Calculated properties

Ta3PoI7 (P3m1); r2SCAN+rVV10; electrons per atom (filled shells, Ta 5d) 4.0; band centre from the valence band top (filled shells, Ta 5d) -2.20 eV; electrons per atom (filled shells, Po 6p) 4.1; band centre from the valence band top (filled shells, Po 6p) -2.45 eV; electrons per atom (filled shells, I 5p) 5.2; band centre from the valence band top (filled shells, I 5p) -3.30 eV